r2SCAN+rVV10 gives AgAlSe2 [P213, no. 198] an energy of formation of -0.66 eV/atom.
r²SCAN predicts that Na2O6Sc2Tc [C2/m, no. 12] has an energy of formation of -2.71 eV/atom.